Compound; Symmetry; Theory; Remark; Result; measured
RaAl2Si2O8; P-3; r²SCAN; -; "energy above hull 0.0 meV/atom; cohesive energy 6.39 eV/atom; density 3.94 g/cm³; formation energy with spin-orbit coupling -3.260 eV/atom"; -
ZrCeF7; P2_1; r2SCAN+U; -; "energy above hull 28 meV/atom; density 3.92 g/cm³"; -
tetragonal AgCsCl2; -; r2SCAN+rVV10; -; "energy above hull 0.0 meV/atom; cohesive energy 3.16 eV/atom; density 4.25 g/cm³"; -
SnZnBa2S5; Cmc2_1; r2SCAN+rVV10; -; "energy above hull 49 meV/atom; cohesive energy 4.27 eV/atom; density 4.53 g/cm³; formation energy with spin-orbit coupling -1.493 eV/atom"; -
SnCr2CdO6; R3; r2SCAN+U; -; "energy above hull 75 meV/atom; density 6.47 g/cm³; formation energy with spin-orbit coupling -1.995 eV/atom"; -
BaEuCl2F2; P4mm; r²SCAN; -; "energy above hull 18 meV/atom; cohesive energy 4.98 eV/atom; density 5.14 g/cm³"; -
BiTlK2F6; R3; r²SCAN; -; "energy above hull 40 meV/atom; cohesive energy 3.74 eV/atom; density 4.97 g/cm³; formation energy with spin-orbit coupling -2.535 eV/atom"; -
Be2TlRbF8; C2/m; r²SCAN; -; "energy above hull 40 meV/atom; cohesive energy 4.38 eV/atom; density 4.14 g/cm³; formation energy with spin-orbit coupling -2.917 eV/atom"; -
V2ZrRaO8; P-3m1; r²SCAN; -; "energy above hull 0.0 meV/atom; cohesive energy 6.34 eV/atom; density 4.38 g/cm³; formation energy with spin-orbit coupling -3.067 eV/atom"; -
Zn2HgK2Se4; C2/m; r2SCAN+rVV10; -; "energy above hull 31 meV/atom; cohesive energy 2.77 eV/atom; density 5.18 g/cm³; formation energy with spin-orbit coupling -0.905 eV/atom"; -
Tl2HgCl2F2; I4/mmm; r2SCAN+rVV10; -; "energy above hull 11 meV/atom; cohesive energy 2.85 eV/atom; density 7.26 g/cm³; formation energy with spin-orbit coupling -1.383 eV/atom"; -
BiCr3(BO3)4; R32; r2SCAN+U; -; "energy above hull 7 meV/atom; density 5.05 g/cm³; formation energy with spin-orbit coupling -2.399 eV/atom"; -
Ra5SrO6; C2/m; r²SCAN; -; "energy above hull 24 meV/atom; cohesive energy 4.76 eV/atom; density 8.12 g/cm³; formation energy with spin-orbit coupling -2.582 eV/atom"; -
Zn3BaLi4F12; R32; r²SCAN; -; "energy above hull 84 meV/atom; cohesive energy 4.16 eV/atom; density 3.80 g/cm³"; -
CeLi2N2; P-3m1; r²SCAN; -; "energy above hull 0.0 meV/atom; cohesive energy 4.46 eV/atom; density 5.02 g/cm³"; -
Fe4ZnCuO8; R3m; r2SCAN+U; -; "energy above hull 41 meV/atom; density 5.37 g/cm³"; -
Th2CeSr3N6; C2/m; r²SCAN; -; "energy above hull 3 meV/atom; cohesive energy 5.65 eV/atom; density 7.35 g/cm³; formation energy with spin-orbit coupling -1.491 eV/atom"; -
Th2GaTl3Te6; C2/m; r2SCAN+rVV10; -; "energy above hull 73 meV/atom; cohesive energy 3.99 eV/atom; density 7.39 g/cm³; formation energy with spin-orbit coupling -0.799 eV/atom"; -
PuCeTl2Se4; P2/m; r2SCAN+rVV10; -; "energy above hull 0.0 meV/atom; cohesive energy 4.43 eV/atom; density 7.56 g/cm³"; -
schuetteite (Hg3O6S); P3_1; r²SCAN; -; "energy above hull 0.0 meV/atom; cohesive energy 3.03 eV/atom; density 8.22 g/cm³; formation energy with spin-orbit coupling -0.882 eV/atom"; "Hg3O6S (schuetteite, P3121): formation enthalpy = -932.4 kJ/mol (298.15 K); Hg3O6S (trigonal, P3121): density = 8.32 g/cm³ (experimental density)"
CdSrAsI; R-3m; r2SCAN+rVV10; -; "energy above hull 18 meV/atom; cohesive energy 3.15 eV/atom; density 5.18 g/cm³; formation energy with spin-orbit coupling -1.193 eV/atom"; -
CuAg2Na2Cl6; C2/m; r²SCAN; -; "energy above hull 32 meV/atom; cohesive energy 2.95 eV/atom; density 3.65 g/cm³"; -
Mn2PbRb3Br9; P-3m1; r2SCAN+U+rVV10; -; "energy above hull 45 meV/atom; density 4.29 g/cm³; formation energy with spin-orbit coupling -1.476 eV/atom"; -
C18H14F4I2N2S2; P-1; r2SCAN+rVV10; -; "energy above hull 279 meV/atom; cohesive energy 4.82 eV/atom; density 2.08 g/cm³; formation energy with spin-orbit coupling -0.206 eV/atom"; -
Ti2RbSbO6; C2/c; r²SCAN; -; "energy above hull 83 meV/atom; cohesive energy 5.58 eV/atom; density 3.83 g/cm³; formation energy with spin-orbit coupling -2.602 eV/atom"; -
ZnBi2B2O7; Pba2; r²SCAN; -; "energy above hull 0.0 meV/atom; cohesive energy 5.13 eV/atom; density 7.01 g/cm³; formation energy with spin-orbit coupling -1.858 eV/atom"; density = 7.036 g/cm³ (orthorhombic, single crystal)
C5H10N2S5; P-1; r2SCAN+rVV10; -; "energy above hull 148 meV/atom; cohesive energy 4.03 eV/atom; density 1.66 g/cm³"; -
K3Na(SeO3)2; P-3m1; r²SCAN; -; "energy above hull 1 meV/atom; cohesive energy 3.74 eV/atom; density 3.12 g/cm³"; -
C9H16Cl2NO8Pr; P-1; r2SCAN+rVV10; 4f levels left out; "energy above hull 125 meV/atom; density 2.14 g/cm³"; -
Bi4Ba8O17; I4mm; r²SCAN; -; "energy above hull 45 meV/atom; cohesive energy 4.69 eV/atom; density 6.82 g/cm³; formation energy with spin-orbit coupling -2.084 eV/atom"; -
CeAl(BO3)2; R-3; r2SCAN+U; -; "energy above hull 7 meV/atom; density 4.54 g/cm³"; -
ZrCe2Ca3N6; C2/m; r²SCAN; -; "energy above hull 9 meV/atom; cohesive energy 5.65 eV/atom; density 5.37 g/cm³"; -